First-principles data

Formula & Space group & Method & Result \\
\hline
trigonal dysprosium trihydride & - & DFT-r2SCAN & mean atoms-in-molecules (AIM) basin volume for Dy 14.7 Å3; mean atoms-in-molecules (AIM) basin volume for H 7.7 Å3 \\
CdZrCl₆ & P3̄1m, No. 162 & r2SCAN+rVV10 & mean atoms-in-molecules (AIM) basin volume for Cd 16.3 Å3; mean atoms-in-molecules (AIM) basin volume for Zr 11.6 Å3; mean atoms-in-molecules (AIM) basin volume for Cl 31.4 Å3 \\
C6H18SSi2 & C2/c & r2SCAN+rVV10 & mean atoms-in-molecules (AIM) basin volume for Si 4.8 Å3; mean atoms-in-molecules (AIM) basin volume for C 14.5 Å3; mean atoms-in-molecules (AIM) basin volume for H 7.3 Å3; mean atoms-in-molecules (AIM) basin volume for S 33.8 Å3 \\
Na₃Tl₃MgCl₈ & R3̄m, No. 166 & r2SCAN+rVV10 & mean atoms-in-molecules (AIM) basin volume for Na 9.2 Å3; mean atoms-in-molecules (AIM) basin volume for Tl 31.0 Å3; mean atoms-in-molecules (AIM) basin volume for Mg 5.6 Å3; mean atoms-in-molecules (AIM) basin volume for Cl 32.7 Å3 \\